Formula & Space group & System & Theory & Result \\
\hline
Cs5ReO6 & #12 & - & rev-vdW-DF2 & net magnetization 0.00 μ_B/atom \\
Y2Co5Ga4 & Fmmm & - & r²SCAN & Y 4d partial density of states at the Fermi level per eV per Y atom 0.48; Co 3d partial density of states at the Fermi level per eV per Co atom 0.45; Ga 4s partial density of states at the Fermi level per eV per Ga atom 0.027; Ga 4p partial density of states at the Fermi level per eV per Ga atom 0.25 \\
Ca2Rh4IrB4 & #69 & - & r²SCAN & unscreened Drude plasma frequency ħω_p 3.57 eV; minimum principal-axis bare plasma energy ħω_p,min 3.10 eV; lowest plasmon frequency 17.02 eV; plasmonic quality factor −ε_1/ε_2 at 633 nm 0.01; solar absorptance at zero transmittance 49 %; luminous transmittance T_lum for a 10 nm thin film 27 % \\
Ta3Mn2Fe & #123 & - & r²SCAN & calculated energy band gap 0.00 eV \\
RhAg3Zn4 & #123 & - & r²SCAN & modulus of elasticity in shear 33.6 GPa; E 92.1 GPa; Poisson ratio 0.37; D_calc 9.56 g/cm^3; bulk modulus −V(∂P/∂V) 118 GPa; elastic anisotropy index Aᵁ 7.5 \\
RhPtAl2 & #225 & wavelength: 633, thickness: 10 & GGA-PBEsol & lowest plasma energy ħω_p over all polarisations 6.50 eV; second-largest principal plasma energy ħω_p as a fraction of the largest 1; reflectivity R(λ = 633 nm) 48 %; plasmonic quality factor −ε_1/ε_2 at 633 nm 0.34; color coordinate L* 67; colour coordinate a* 12 \\
Ta3B4/indium arsenide (100) interface & - & - & r²SCAN & interfacial energy σ 1.55 J/m^2 \\
zinc/cadmium sulfide (000-1) interface & - & - & r²SCAN & interfacial energy σ 0.14 J/m^2 \\